Task: estimate the r²SCAN result for GaAgGeSeS3 (P1) (keeping the NaGaGeSeS3 lattice).
Answer: static dielectric constant 10.1

Task: estimate the PBEsol result for Rb2MgO2 (Ibam).
Answer: static dielectric constant 14.5

Q: What does r²SCAN give for olivine-type ZnNa2Cl4?
A: The static dielectric constant is 4.7.

Task: estimate the r2SCAN and r2SCAN+rVV10 result for ZrIn3F7 (P1).
Answer: static dielectric constant 32.0

Q: What does PBEsol+D3(BJ) give for wurtzite ZnSe (P63mc) (-4.5% biaxial strain in the (10-10) plane, other dimensions held)?
A: The static dielectric constant is 8.9.
When unstrained ZnSe (cubic, F-43m) is measured, the static permittivity is 9.1 (300 K).

Task: estimate the PBEsol result for Ga2Hf2O7 (C2/m).
Answer: static dielectric constant 21.5

Q: What does r2SCAN and r2SCAN+rVV10 give for LaCa3As3 (P213)?
A: The static dielectric constant is 22.9.

Task: estimate the PBEsol result for AlLuMgO4 (Imma) (uniaxial [010] strain of +2%, laterally clamped).
Answer: static dielectric constant 13.6

Q: What does r²SCAN give for Cd3MgS2Se2 (Fmm2)?
A: The static dielectric constant is 8.6.

Q: What does PBEsol give for TlCdAs3O6 (R3)?
A: The static dielectric constant is 9.8.

Task: estimate the r2SCANh result for ZnBeSi2P4 (I-4).
Answer: static dielectric constant 10.1

Task: estimate the r²SCAN result for BaCa2(CO3)2F2 (Cmcm).
Answer: static dielectric constant 8.0